Computed values

diamond (C) crystal grown at a temperature of 1700 °C with 10^19 beryllium atoms per cubic centimeter by our DFT code (r²SCAN) -> dopant chemical potential relative to saturation 3.31 eV
diamond (C), doped with 10^18.8 cm⁻³ Be, grown at 900 °C by VASP (PBEsol) -> dopant chemical potential relative to saturation 3.57 eV